Crystal	Symmetry	Case	Theory	Remark	Result	expt.
Mg$_{3}$Cr$_{4}$P$_{6}$O$_{24}$	P$\bar{1}$	-	r²SCAN+U	-	B/G ratio 1.82; longitudinal sound velocity 8.20 km/s; shear sound velocity 4.62 km/s; Debye-averaged speed of sound 5.14 km/s; T$_{D}$ 693 K; κ$_{min}$ 2.0 W/(m·K)	-
WTi$_{3}$N$_{6}$	P2/m	-	DFT-r2SCAN	-	mass per unit volume 5.83 g/cc; atomization energy per atom 6.33 eV/atom; density of states at the Fermi level 0.25 per eV per atom	-
RuIrScB$_{2}$	I$\bar{4}$m2	-	DFT-PBEsol	-	density of states within about 0.2 eV of the Fermi energy 0.374 states/eV per atom; VRH shear modulus G 96.62 GPa; VRH Young's modulus 252.2 GPa; elastic stiffness c11 362.2 GPa; elastic stiffness c12 154.4 GPa; elastic stiffness c13 168.1 GPa	-
Ti2Fe2Ir2AlGa	P-4m2	1 + 1 superlattice	DFT-HSE06	-	mass per unit volume 10.89 g/cc; mean nearest-neighbour distance 2.569 Å; unit-cell edge length a 4.202 Å; unit-cell edge length c 5.948 Å; average distance from Ga to its 8 nearest neighbors 2.581 Å; average distance from Al to its 8 nearest neighbors 2.567 Å	-
GaFe$_{2}$B$_{2}$	Cmcm	-	DFT-r2SCAN	-	net magnetization 0.00 μB per atom	-
C$_{8}$H$_{10}$Se$_{4}$	P2$_{1}$	-	r²SCAN+D3(BJ)	-	ΔH$_{f}$ 0.03 eV/atom	-
FeScSiSe	C2/m	m/n superlattice, m = 2, n = 2	SevenNet-l3i5 (machine-learned potential)	-	ΔH$_{f}$ -0.68 eV/atom	-
Cs$_{3}$Sn$_{2}$S$_{2}$O$_{8}$Cl$_{3}$	C2/m	-	DFT-r2SCAN	-	m$_{e}$*[010] 0.78 mₑ; conduction-band effective mass normal to the (001) plane 1.9 mₑ; electron effective mass m$_{e}$* along the a direction 9.4 mₑ	-
La$_{2}$SiCl$_{2}$	R$\bar{3}$m	-	r²SCAN+rVV10 shifted to the HSE06 gap	-	ordinary-ray index of refraction at a wavelength of 589 nm 2.06; index of refraction for c-polarized light (589 nm) 3.26	-
triclinic CsPuBr2Cl6	P-1, No. 2	-	r²SCAN+rVV10 shifted to the HSE06 gap	-	static refractive index n(0) 1.99; ion-clamped dielectric constant 3.96; n(589 nm) 2.11; optical birefringence (λ → ∞) 0.307; birefringence Δn at 589 nm 0.408; direct absorption onset at α = 1 μm⁻¹ 1.91 eV	-
HgCl$_{2}$	Pnma	structure relaxed with r2SCAN+rVV10	G0W0@PBE	-	calculated direct gap E$_{g}$^dir 4.82 eV	band gap 4.4 eV
MgSrGe	Pnma	-	r²SCAN + SOC	The undoped crystal's own electrons and holes change the coefficient by 10 μV/K or more up to 10¹⁹ per cm³ at 600 K and up to 10²⁰ at 900 K, and the second set's often at heavier doping and lower temperature too. Those values, of which some even have their sign reversed, hang on the gap, and on giving electrons and holes the same relaxation time. r2SCAN usually makes a gap too narrow. HSE06 gives these bands a gap of 0.35 eV	undoped electrical conductivity over relaxation time along the a axis at room temperature 0.0052 ×10¹⁸ per Ω m s; undoped electrical conductivity over relaxation time along the a axis at 600 K 0.23 ×10¹⁸ per Ω m s; undoped electrical conductivity over relaxation time along the a axis at 900 K 1.2 ×10¹⁸ per Ω m s; σ$_{b}$/τ (undoped, 300 K) 0.015 ×10¹⁸ per Ω m s; σ$_{b}$/τ (undoped, 600 K) 0.56 ×10¹⁸ per Ω m s; σ$_{b}$/τ (undoped, 900 K) 2.5 ×10¹⁸ per Ω m s	-
In$_{2}$CuPS$_{2}$	I$\bar{4}$m2	-	r²SCAN with independent particles and HSE06's gap, where absorption reaches 1 per μm	-	absorption onset (α = 1 μm⁻¹) 0.93 eV	-
ZnAgAu$_{2}$	P4mm	-	DFT-HSE06	-	density of states within about 0.2 eV of the Fermi energy 0.224 states/eV per atom; mean Fermi speed 13.81 10⁵ m/s	-
CrTlH$_{2}$Cl$_{8}$	P$\bar{1}$	-	r²SCAN+U+rVV10	-	average Bader charge of Tl 1.39 e; average Bader charge of Cr 1.66 e; average Bader charge of H 0.42 e; average Bader charge of Cl -0.49 e	-
Fe6PtPdAg2	P4mm	-	DFT-HSE06	-	volume per atom 14.5 Å³ per atom	-